DFT results

| compound | symmetry | theory | bulk modulus [GPa] |
|---|---|---|---|
| Mg4Au3Ga | R-3m | PET-OMAD-S (machine-learned potential) | 76 |
| intermetallic ZrAuInGa | Pmmm | r²SCAN | 116 |
| paralaurionite (Pb(OH)Cl) | - | r2SCAN+rVV10 | 38 |
| ZrRhSn | P-62m | r²SCAN | 157 |
| scandium cobalt telluride Sc₇Co₂Te₂ | Imm2 | r²SCAN | 74 |
| rhodium hafnium germanide Rh₂HfGe | I4/mmm | r²SCAN | 210 |
| In₃GaTeSe₂S | Cm | HSE06+D3(BJ) | 31 |
| Lu2CdSe4 | Fd-3m | r2SCAN+rVV10 | 63 |
| Cd2TiF6 | R-3 | r2SCAN+U | 14 |
| AuSi2P3 | Cc | r2SCAN+rVV10 | 106 |
| Li₂Cu₅Si₄O₁₄ | P1̄ | r2SCAN+U+rVV10 | 91 |
| GdMoO₄F | P2₁/c | r²SCAN | 86 |
| intermetallic Cu₂CoGa | P4/mmm | r²SCAN | 158 |
| Ge2MoF8 | P-1 | r2SCAN+U+rVV10 | 24 |
| intermetallic La₄Al₃ | R3̄ | PBEsol | 50 |
| calcium ruthenium iridium silicide CaRuIrSi₂ | I4̄m2 | r²SCAN | 138 |